Simulation summary

Y₂B₆O₁₀(OH)₄·H₂O in C2/c was studied in r2SCAN+rVV10, where its energy above the hull (EAH) equals 0.0 meV per atom, its cohesive energy equals 6.00 eV/atom and its volumetric mass density equals 3.17 g/cm^3. C₁₄H₁₁NO₄S in P1̄ was studied in r2SCAN+rVV10, where its energy above the hull (EAH) equals 287 meV per atom, its cohesive energy equals 5.11 eV/atom and its volumetric mass density equals 1.53 g/cm^3. Li₂YbVF₈ in I4̄ was studied in r2SCAN+U, where its energy above the hull (EAH) equals 49 meV per atom, its volumetric mass density equals 5.10 g/cm^3 and its formation enthalpy with spin-orbit coupling equals -3.466 eV/atom. Within r2SCAN+rVV10, AgNpBr₅ in C2/c is found to have an energy above the hull (EAH) of 46 meV per atom, a cohesive energy of 3.45 eV/atom, a volumetric mass density of 5.34 g/cm^3 and a formation enthalpy with spin-orbit coupling of -1.224 eV/atom. RbTbTe₂ in R3̄m was studied in r2SCAN+rVV10 (remark: 4f levels left out), where its energy above the hull (EAH) equals 0.0 meV per atom, its volumetric mass density equals 5.62 g/cm^3 and its formation enthalpy with spin-orbit coupling equals -1.644 eV/atom. C₁₆H₈F₄I₂N₂S in C2/c was studied in r2SCAN+rVV10, where its energy above the hull (EAH) equals 368 meV per atom, its cohesive energy equals 5.04 eV/atom, its volumetric mass density equals 2.32 g/cm^3 and its formation enthalpy with spin-orbit coupling equals -0.155 eV/atom. Within r2SCAN+rVV10, C₅H₄ClGeNOS in P2₁/c is found to have an energy above the hull (EAH) of 391 meV per atom, a cohesive energy of 4.73 eV/atom and a volumetric mass density of 2.10 g/cm^3. Ge₃MoF₉ in Cc was studied in r2SCAN+U, where its energy above the hull (EAH) equals 47 meV per atom and its volumetric mass density equals 3.60 g/cm^3. Within r2SCAN+U, KCeCdCl6 in P-31c is found to have an energy above the hull (EAH) of 37 meV per atom and a volumetric mass density of 2.91 g/cm^3. K₄La₃CeS₈ in R3̄m was studied in r2SCAN+rVV10, where its energy above the hull (EAH) equals 0.0 meV per atom, its cohesive energy equals 5.02 eV/atom and its volumetric mass density equals 3.53 g/cm^3. Within r2SCAN+rVV10, CsCeCuI₆ in C2 is found to have an energy above the hull (EAH) of 76 meV per atom, a cohesive energy of 3.14 eV/atom, a volumetric mass density of 4.47 g/cm^3 and a formation enthalpy with spin-orbit coupling of -1.134 eV/atom. Within r2SCAN+rVV10, Rb₂Te₅ in C2/m is found to have an energy above the hull (EAH) of 0.0 meV per atom, a cohesive energy of 2.67 eV/atom, a volumetric mass density of 4.94 g/cm^3 and a formation enthalpy with spin-orbit coupling of -0.639 eV/atom. Within r2SCAN, LaOsN₃ in P2₁/c is found to have an energy above the hull (EAH) of 198 meV per atom, a cohesive energy of 5.79 eV/atom, a volumetric mass density of 7.38 g/cm^3 and a formation enthalpy with spin-orbit coupling of -0.509 eV/atom. K3NpSb2Se6 in C2/m was studied in r2SCAN+rVV10, where its energy above the hull (EAH) equals 16 meV per atom, its cohesive energy equals 3.59 eV/atom, its volumetric mass density equals 5.05 g/cm^3 and its formation enthalpy with spin-orbit coupling equals -1.125 eV/atom. barium orthoborate in R3̄c was studied in r2SCAN, where its energy above the hull (EAH) equals 7 meV per atom, its cohesive energy equals 6.25 eV/atom and its volumetric mass density equals 4.98 g/cm^3. Cs₂YNpO₆ in R3̄m was studied in r2SCAN, where its energy above the hull (EAH) equals 88 meV per atom, its cohesive energy equals 5.47 eV/atom, its volumetric mass density equals 6.15 g/cm^3 and its formation enthalpy with spin-orbit coupling equals -2.822 eV/atom. Within r2SCAN+rVV10, C₁₂H₁₄N₂O₃S in P1̄ is found to have an energy above the hull (EAH) of 225 meV per atom, a cohesive energy of 4.78 eV/atom and a volumetric mass density of 1.51 g/cm^3. Within r2SCAN+U, Li₃Co₉O₁₆ in P1 is found to have an energy above the hull (EAH) of 18 meV per atom and a volumetric mass density of 5.23 g/cm^3. Within r2SCAN+rVV10, C₁₀H₁₂N₈O₄ in C2/c is found to have an energy above the hull (EAH) of 148 meV per atom, a cohesive energy of 4.89 eV/atom and a volumetric mass density of 1.60 g/cm^3. Ca(SH)Cl in C2/m was studied in r2SCAN+rVV10, where its energy above the hull (EAH) equals 51 meV per atom, its cohesive energy equals 3.92 eV/atom and its volumetric mass density equals 1.96 g/cm^3. Within r2SCAN+U, BaBiCoO₄ in P1̄ is found to have an energy above the hull (EAH) of 92 meV per atom, a volumetric mass density of 6.04 g/cm^3 and a formation enthalpy with spin-orbit coupling of -1.721 eV/atom. Within r2SCAN+U+rVV10, Rb2KNiBr6 in P21/c is found to have an energy above the hull (EAH) of 98 meV per atom and a volumetric mass density of 3.81 g/cm^3. Within r2SCAN, AlVMoO₇ in Pnma is found to have an energy above the hull (EAH) of 1 meV per atom, a cohesive energy of 5.92 eV/atom and a volumetric mass density of 3.38 g/cm^3. Within r2SCAN+U, Sr₂₁Co₁₄O₄₃ in P1̄ is found to have an energy above the hull (EAH) of 11 meV per atom and a volumetric mass density of 5.28 g/cm^3.